In experiments on NiWO4 (P2/c), the band gap is 2.97 eV (wolframite). wolframite nickel tungstate was studied in hybrid DFT (HSE06), where its E_g^HSE06 equals 3.82 eV. LiMnO2 (space group Cmc21) was studied in hybrid DFT (HSE06), where its E_g^HSE06 equals 3.41 eV. MnRuO4 (space group P21/c) was studied in hybrid DFT (HSE06), where its E_g^HSE06 equals 1.33 eV. Within hybrid DFT (HSE06), BaFeO3 (space group P-3m1, #164) is found to have an E_g^HSE06 of 2.21 eV.